First-principles data

| Compound | Symmetry | Case | Theory | Remark | Result |
|---|---|---|---|---|---|
| Ti3SiC2/AlGaN2(000-1) Schottky contact | - | - | r2SCAN with HSE06 band edges | this method failed its lab check | n-type Schottky barrier 1.51 eV; p-type Schottky barrier 2.68 eV |
| cubic Ba3AlO | Pm-3m, cubic | - | r2SCAN+rVV10 | - | reflectance trough wavelength 410 nm; reflectance at the dip 27 % |
| (11-20) trigonal Mn2Co3Ga surface | P-3m1, trigonal | - | r2SCAN meta-GGA | - | surface energy γ 2.18 J/m^2 |
| cubic ZrRuCoGa | F-43m, cubic | - | optPBE-vdW | - | bulk modulus K 177 GPa |
| tetragonal YNiZnGa2 | I-4m2, tetragonal | - | r2SCAN meta-GGA | - | Zn-site V_zz -0.29 ×10²¹ V/m²; η_Q(Zn) 0.00; absolute value of eQV_zz/h at the zinc nucleus 0.869 MHz; maximum zinc nuclear quadrupole resonance (NQR) frequency 0.261 MHz; Ga-site V_zz -3.09 ×10²¹ V/m²; η_Q(Ga) 0.95 |
| antifluorite diberyllium carbide | - | - | SCAN | - | single-crystal elastic constant C33 612 GPa; single-crystal elastic constant C44 217 GPa; single-crystal elastic constant C66 217 GPa |
| tetragonal PbAcO2Cl | I4mm, tetragonal | - | r2SCAN+rVV10 | - | m_e* 0.48 m₀ |
| tetragonal AlInAs2(112) [zincblende (110)] on a cubic Y2O3(110) substrate | - | - | r2SCAN+rVV10 | - | interfacial work of separation 0.93 J/m^2; minimum atom–atom distance between film and substrate 1.78 Å; interfacial dipole shift 2.35 eV |
| monoclinic ZnMnF5 | C2/c, monoclinic | - | r2SCAN+U | - | pressure dependence ∂ν_i/∂P of the highest-frequency vibration 5.9 cm-1/GPa; mode Grüneisen parameter γ(ω_max) 0.59; lowest mode Grüneisen parameter γ_i, excluding modes below 50 cm-1 -4.2; incompressibility 64 GPa |
| cubic Gd3W2P3N12 | Ia-3d, cubic | - | r2SCAN meta-GGA | - | G-modulus 147 GPa; Young's modulus E 364 GPa |
| rhombohedral Rb4HgAs2 | R-3m, rhombohedral | - | r2SCAN+rVV10 | - | mean atomic volume 41.5 Å3/atom |
| tetragonal PtAg3 | I4/mmm, tetragonal | - | r2SCAN meta-GGA | - | theoretical density 12.93 g/cm3; cohesive energy E_c 3.58 eV/atom; D(E_F) 0.26 per eV per atom |
| melt-quenched amorphous GaO (atomic ratio Ga:O = 40:60) | - | aluminum at the gallium position (Al_Ga), mean value for the sites sampled | HSE06 hybrid DFT | this method missed its lab check; a learned potential made the glass; only 3 of 6 sites gave a value | vertical (Franck–Condon) +1 → 0 transition level above the VBM 2.09 eV; vertical CTL (+1 → 0) depth from the CBM 1.70 eV |
| monoclinic MgTiO(BO3) | P21/c, monoclinic | - | r2SCAN+U | - | electron effective mass along a 1.9 m₀ |
| Cs2U3OsO12 | R-3m | - | r2SCAN meta-GGA | - | largest spin magnetic moment in an atom-centered sphere 1.26 μ_B |
| monoclinic IrAuS4 | P2/m, monoclinic | - | AM05 | - | calculated smallest direct gap 0.775 eV |
| trigonal V2O2(CN2) | P-3m1, trigonal | at T = 600 K | r2SCAN meta-GGA | - | phonon frequency below which 50% of the heat is carried 131 1/cm; phonon frequency below which 90% of the heat is carried 302 1/cm |
| Cd5SeS4 | R3m | - | r2SCAN+rVV10 | - | F_vib including zero-point energy at 50 K 29 meV per atom; F_vib including zero-point energy at 100 K 23 meV per atom; F_vib including zero-point energy at 200 K 0.0 meV per atom; F_vib including zero-point energy at 298 K -34 meV per atom; F_vib including zero-point energy at 600 K -182 meV per atom; F_vib including zero-point energy at 1000 K -436 meV per atom |
| SrZr(PO4)2 | P-1 | - | r2SCAN meta-GGA | - | Fröhlich polaron constant α of conduction electrons 9.85; dimensionless Fröhlich hole–phonon coupling constant 7.65; average energy of the polar longitudinal-optic modes 62 meV |
| rutile germanium(IV) oxide | P42/mnm, tetragonal | shear strain of +6.75% between the [001] and [110] directions | B3LYP | - | lowest optical phonon frequency at Γ (imaginary shown as negative) 173.9 1/cm |
| tetragonal Mo5B2P | I4/mcm, tetragonal | - | r2SCAN meta-GGA | - | Eliashberg coupling constant λ 1.06; relative contribution of the three lowest phonon branches to λ 25 %; SC transition temperature (Tc) 14 K; superconducting Tc from anisotropic theory 14 K; McMillan T_c 14 K; Allen–Dynes T_c 15 K |
| (01-13) trigonal Sn5As6 surface | P-3m1, trigonal | - | r2SCAN meta-GGA | - | surface energy γ 0.20 J/m^2 |
| Sc2V3O8 | P-1 | (01-1) surface, ending in O over O and ScV, from the bulk band edges | r2SCAN+U | - | CBM depth below vacuum 4.11 eV |
| Sn(100)–YAlO3(100) (orthorhombic perovskite structure) interface | - | - | r2SCAN+rVV10 with HSE06 band edges | - | n-type Schottky barrier 2.76 eV |